DFT results

Al2CuNiRh2 [Fmm2, #42] was studied in DFT-PBEsol, where its cell volume equals 362.4 Å³ and its number of formula units Z equals 4.

Within r²SCAN+rVV10, Br5HgRb3 [I4/mcm, #140] is found to have a cell volume (Z = 4) of 1264 Å³ and a volume per atom of 35.10 Å³.

Within DFT-r2SCAN, Ag2Bi2La [P4/nmm, #129] is found to have a cell volume of 277.3 Å³ and a number of formula units Z of 2.

Within DFT (LDA), LiO2RbZn [I-4m2, #119] is found to have a cell volume (10 atoms) of 131.3 Å³.